DFT results

compound  symmetry  system  method  remark  result  experimental value
Cu2GeTe2  C2/c  -  r2SCAN+rVV10  -  absorption cross section per particle volume (C_abs/V) for a small sphere immersed in water, 400 to 700 nm 13 μm²/μm³; absorption cross section per particle volume (C_abs/V) for a small sphere immersed in water, 700 to 1350 nm 2.0 μm²/μm³  -
Al  P4132  -  r2SCAN  -  unscreened Drude plasma energy 7.33 eV; lowest plasmon energy 15.85 eV; plasmonic FOM (−Re ε/Im ε) at 633 nm 3.5; solar absorptance of an opaque sample 7 %; VLT (10 nm film) 9 %; absorptive part ε2 of the interband dielectric function averaged from 800 to 2500 nm 140  Al (fcc, Fm-3m): plasma energy 14.75 eV (optical)
MnTiGeO6  P42nm  -  r2SCAN+U  -  magnitude of the Ti quadrupole coupling constant 14.6 MHz; highest pure quadrupole resonance frequency of titanium 2.97 MHz; Vzz(Ge) 3.00 ×10²¹ V/m²; electric field gradient asymmetry η at the germanium nucleus 0.97; magnitude of the Ge quadrupole coupling constant 14.2 MHz; highest pure quadrupole resonance frequency of germanium 2.18 MHz  -
K2AgBr3  Pnma  -  r2SCAN+rVV10  -  Vzz(Ag) -0.61 ×10²¹ V/m²; electric field gradient asymmetry η at the silver nucleus 0.46  -
CoSi2Bi  Immm  -  r2SCAN+rVV10  -  cell volume per atom 19.3 Å³/atom  -
CsCl-type RuGa  -  -  r2SCAN  without LO-TO splitting  top zone-centre optical mode 219 cm⁻¹  -
alumotantite (AlTaO4)  -  face: (0 1 0)  r2SCAN  -  surface energy γ of the (010) face with its energetically favored termination 1.40 J m-2  -
Rb2OsO3  P63/m  -  r2SCAN+rVV10  -  distance between the nearest osmium and oxygen atoms 1.78 Å; distance between the nearest rubidium and oxygen atoms 2.84 Å  -